monoclinic C3H9ClSi (P21/m); HSE06+D3; shortest center-to-vertex distance in the H coordination polyhedron: 1.090 Å; maximum distance from H to its first-shell neighbors: 1.093 Å